CaZnPb (P63/mmc) / r2SCAN / crystal density 6.62 g/cm^3 / formation energy ΔEcp relative to the most competing phases 45 meV atom⁻¹ / cohesive energy Ec 2.57 eV atom⁻¹ / total DOS at the Fermi energy 0.08 per eV per atom
Ti6Ge (P21/m) / r2SCAN / crystal density 5.15 g/cm^3 / formation energy ΔEcp relative to the most competing phases 50 meV atom⁻¹ / cohesive energy Ec 4.81 eV atom⁻¹ / total DOS at the Fermi energy 0.70 per eV per atom
Ti4SnGe6TcF32 (Cm) / r2SCAN+rVV10 / crystal density 3.76 g/cm^3 / formation energy ΔEcp relative to the most competing phases 71 meV atom⁻¹ / cohesive energy Ec 4.71 eV atom⁻¹
Bi4 Cd3 Mg1 Nb4 (Amm2, orthorhombic) / r2SCAN / crystal density 9.398 g/cm^3 / mean nearest-neighbour distance 3.006 Å / unit cell dimension a 6.157 Å / b-axis lattice constant 6.156 Å / lattice parameter c 14.63 Å / average Nb-site bond length (12 nearest neighbors) 3.054 Å
ZnBeGe2N4 (I-4) / MS2 / crystal density 5.60 g/cm^3
Co4 Ge2 Mn3 (P-3m1, trigonal) / PBEsol / crystal density 8.883 g/cm^3 / mean nearest-neighbour distance 2.435 Å / unit cell dimension a 3.988 Å / lattice parameter c 7.406 Å / average Mn-site bond length (8 nearest neighbors) 2.456 Å
Si0.84Al0.16O0.75N0.78 glass / r2SCAN+rVV10 (remark: a learned potential made the glass) / mass per unit volume 2.824 g/cm^3 / Young modulus 176 GPa / mean cation coordination number 4.07 / avg. bond length 1.718 Å / energy of formation from the elements -1.94 eV atom⁻¹
C6H4FNO (P21) / r2SCAN+D3(BJ) / crystal density 1.604 g/cm^3 / mean nearest-neighbour distance 1.167 Å / unit cell dimension a 8.070 Å / b-axis lattice constant 3.766 Å / lattice parameter c 8.555 Å / conventional-cell β 95.07 °
(Al2O3)0.308(SiO2)0.462(Y2O3)0.231 glass / r2SCAN+rVV10 (remark: a learned potential made the glass) / volumetric mass density 3.64 g/cm^3
In2 Li3 Pd2 Rh3 (R-3m, rhombohedral) / r2SCAN / crystal density 8.78 g/cm^3 / formation energy ΔEcp relative to the most competing phases 57 meV atom⁻¹ / cohesive energy Ec 3.79 eV atom⁻¹ / total DOS at the Fermi energy 0.53 per eV per atom
α-carbon monoxide (P213, cubic), under uniaxial strain of -2.4% in the [001] direction / HSE06+D3 / crystal density 1.049 g/cm^3 / mean nearest-neighbour distance 1.131 Å [experimental value: unstrained CO (α, P213): density = 1.028 g/cm³ (21 K)]
In7Sb21Se72 glass (at.%) / r2SCAN+rVV10 / mass per unit volume 5.004 g/cm^3 / avg. bond length 2.605 Å / energy of formation from the elements -0.159 eV atom⁻¹
H2 Li2 P2 Zn3 (R-3m, rhombohedral) / r2SCAN / crystal density 3.00 g/cm^3 / formation energy ΔEcp relative to the most competing phases 142 meV atom⁻¹ / cohesive energy Ec 2.41 eV atom⁻¹
B2 Rh5 (C2/c, monoclinic) / r2SCAN / crystal density 10.91 g/cm^3 / formation energy ΔEcp relative to the most competing phases 36 meV atom⁻¹ / cohesive energy Ec 5.89 eV atom⁻¹ / total DOS at the Fermi energy 0.98 per eV per atom
NaZnSb (sodium zinc antimonide) (P4/nmm, tetragonal) / r2SCAN / crystal density 4.81 g/cm^3 / formation energy ΔEcp relative to the most competing phases 8 meV atom⁻¹ / cohesive energy Ec 2.10 eV atom⁻¹ / total DOS at the Fermi energy 0.08 per eV per atom
(Ta2O5)0.84(Al2O3)0.1(Nb2O5)0.06 glass / r2SCAN+rVV10 (remark: a learned potential made the glass) / mass per unit volume 7.030 g/cm^3 / Young modulus 93.771 GPa / mean cation coordination number 5.494 / avg. bond length 1.939 Å / energy of formation from the elements -3.025 eV atom⁻¹
Ta4MoFe (P-3m1) / r2SCAN / crystal density 14.66 g/cm^3 / formation energy ΔEcp relative to the most competing phases 174 meV atom⁻¹ / cohesive energy Ec 6.96 eV atom⁻¹ / total DOS at the Fermi energy 0.93 per eV per atom
Be2 Cu1 Ga1 S4 (I-42m, tetragonal) / r2SCAN / crystal density 3.53 g/cm^3 / formation energy ΔEcp relative to the most competing phases 27 meV atom⁻¹ / cohesive energy Ec 4.21 eV atom⁻¹
monazite-type CaSO4 (P21/c) / r2SCAN+rVV10 / crystal density 3.23 g/cm^3 / formation energy ΔEcp relative to the most competing phases 7 meV atom⁻¹ / cohesive energy Ec 5.22 eV atom⁻¹ [experimental value: CaSO4 (Cmcm): cohesive energy = 2887.8 kJ/mol (298.15 K, enthalpy of atomisation at 298 K); CaSO4 (orthorhombic, Cmcm): density = 2.96 g/cm³ (298 K)]
Ca4 Hg1 O5 (C2/m, monoclinic) / r2SCAN / crystal density 5.28 g/cm^3 / formation energy ΔEcp relative to the most competing phases 56 meV atom⁻¹ / cohesive energy Ec 4.94 eV atom⁻¹
In1 Rb1 Te2 (I4/mcm, tetragonal) / r2SCAN+rVV10 / crystal density 5.27 g/cm^3 / formation energy ΔEcp relative to the most competing phases -83 meV atom⁻¹ / cohesive energy Ec 3.02 eV atom⁻¹
Hf2 In1 Nb1 (P4/mmm, tetragonal) / r2SCAN+rVV10 / crystal density 11.36 g/cm^3 / formation energy ΔEcp relative to the most competing phases -3 meV atom⁻¹ / cohesive energy Ec 5.89 eV atom⁻¹ / total DOS at the Fermi energy 0.83 per eV per atom
Cu1 Hf1 Ir2 Mg2 (P4/mmm, tetragonal) / r2SCAN / crystal density 11.84 g/cm^3 / formation energy ΔEcp relative to the most competing phases 55 meV atom⁻¹ / cohesive energy Ec 5.26 eV atom⁻¹ / total DOS at the Fermi energy 0.25 per eV per atom
In5 P3 Te3 (Pc, monoclinic) / r2SCAN / crystal density 5.22 g/cm^3 / formation energy ΔEcp relative to the most competing phases 16 meV atom⁻¹ / cohesive energy Ec 3.03 eV atom⁻¹